Calculated properties

CeMg4N4 (I4/m) by DFT-PBE → volume of the conventional unit cell (Z = 2) 233.5 Å³
Cd<sub>4</sub>OHS<sub>3</sub>Br (P2<sub>1</sub>/m) by HSE06+D3 → unit cell volume (20 atoms) 439.2 Å³
NaNCO (R3m) by WC → cell volume V (hexagonal axes, 12 atoms) 173.2 Å³
Nb<sub>3</sub>HfO<sub>8</sub> (C2/m) by SevenNet-l3i5 (machine-learned potential) → unit cell volume 298.9 Å³, number of atoms in the cell 24
ScTiPbN (P-3m1) by DFT-PBEsol → unit-cell volume (8 atoms) 127.3 Å³
Ir<sub>2</sub>MnTa (I4/mmm) by DFT-r2SCAN → cell volume V 120.6 Å³, number of atoms in the cell 8, volume per atom 15.07 Å³
AlGa<sub>2</sub>Mg<sub>3</sub> (Ibam) by DFT-r2SCAN → unit cell volume 470.6 Å³, number of formula units Z 4
Ni<sub>2</sub>Pd<sub>2</sub>Zr<sub>3</sub>P<sub>4</sub> (Pm) by DFT-PBEsol → unit cell volume 169.9 Å³, number of atoms in the cell 11
Ge<sub>2</sub>Te<sub>3</sub> (C2) by r2SCAN+rVV10 → cell volume (20 atoms) 676.0 Å³
Nb3N (Pnma) by DFT-r2SCAN → volume of the unit cell (Z = 4) 242.0 Å³
B1 strontium telluride by BEEF-vdW → unit cell volume (8 atoms) 310.6 Å³
RbMgCrF7 (Cmcm) by PBE+U → cell volume V 534.8 Å³, number of atoms in the cell 40, volume per atom 13.37 Å³
InAgO (Cmme) by DFT-PBEsol → conventional cell volume 215.0 Å³, number of formula units Z 4
Hf15Co (Cmmm) by DFT-r2SCAN → volume of the conventional unit cell (32 atoms) 685.0 Å³
PbPt<sub>2</sub>YP (P4/nmm) by DFT-r2SCAN → unit-cell volume (Z = 2) 203.0 Å³
AlPdKBr<sub>6</sub> (P2<sub>1</sub>/m) by r2SCAN+rVV10 → unit cell volume (Z = 2) 572.8 Å³
HfNiSi2Zr (I-4m2) by DFT-PBEsol → cell volume V 164.8 Å³, number of atoms in the cell 10, volume per atom 16.48 Å³
VPtNi (Imm2) by PET-OMat-S (machine-learned potential) → volume of the conventional unit cell 78.58 Å³, number of atoms in the cell 6
Pb<sub>2</sub>MgWO<sub>6</sub> (lead magnesium tungstate) (Fm-3m) by PET-MAD-S 1.6 (machine-learned potential) → unit cell volume (40 atoms) 506.0 Å³
GeHgSTe (P4/mmm) by DFT-r2SCAN → cell volume (Z = 1) 97.98 Å³, volume per atom 24.49 Å³
Al<sub>2</sub>RhRu (Fm-3m) by PET-MAD-S 1.6 (machine-learned potential) → volume of the unit cell 212.3 Å³, number of formula units Z 4
Ga<sub>5</sub>PdSc<sub>3</sub> (P-62m) by DFT (LDA) → unit cell volume (Z = 1) 149.0 Å³, volume per atom 16.55 Å³
FeP4 (C2221) by DFT-PBEsol → unit-cell volume (20 atoms) 274.6 Å³, volume per atom 13.73 Å³
TiC (P-6m2) by DFT-HSE06 → unit-cell volume (Z = 1) 21.19 Å³